HfPtPdZn [I-4m2, No. 119] | GGA-PBEsol | formation energy -0.8 eV/atom
PaSiBr [R-3m, No. 166] | r²SCAN+rVV10 | layer thickness between outermost nuclei 7.59 Å | layer strain when freed 0.0 % | layer spacing in the crystal 10.67 Å | shortest contact between layers 3.87 Å
F-43m BeTe(110) on F-43m SiGe(110), fit 2 | r²SCAN+rVV10 with HSE06 band edges (remark: this method missed its lab check) | valence offset (film less substrate) -0.72 eV | conduction offset (film less substrate) 0.65 eV
ScZrV2Bi2 [I4mm, No. 107] | r²SCAN+SOC | calculated band gap 0.0 eV
nisbite (NiSb2) | r²SCAN | rms displacement along one axis at 298 K (Ni) 0.076 Å | rms displacement along one axis at 298 K (Sb) 0.081 Å
LiNiBr4 [P21/c, No. 14] | HSE | sizes of the largest moments within atomic spheres (Ni) 1.27 μB | sizes of the largest moments within atomic spheres (Br) 0.10 μB
SrSbO2Br [Cmcm, No. 63], (130) surface plane | r²SCAN | surface energy 0.4 J/m2
CaCrF6 [R-3] | r²SCAN+U | elastic constant (C15) 9.9 GPa
BaBF5 [Pmn21, No. 31], ε_biax = +1.5% in the (001) plane | r²SCAN | energy relative to the unstrained cell 1.069 meV/atom | mean in-plane stress, positive in tension 1.351 GPa
CdGeO3 ilmenite [R-3] | r²SCAN | mean Bader basin volume (Cd) 14.0 Å³ | mean Bader basin volume (Ge) 6.3 Å³ | mean Bader basin volume (O) 12.1 Å³
ScPoBr [Pmmn, No. 59], 2D slab, layer count 2 | HSE06+D3 | cleavage energy 0.2 J/m2
CaBiO2I [Cmcm, No. 63], (110) surface plane, 20.9-Å-thick slab | r²SCAN+rVV10 | surface electron affinity 2.1 eV